DFT-r2SCAN predicts that Ga1 Ni1 Pt1 Ru1 (space group F-43m, cubic) has a cell volume of 217.2 Å³ and a number of atoms in the cell of 16.
PET-OMAD-S+D3(BJ) (machine-learned potential) gives C12H24N2Te2 (space group P-1, triclinic) a volume of the conventional unit cell of 369.0 Å³ and a number of formula units Z of 1.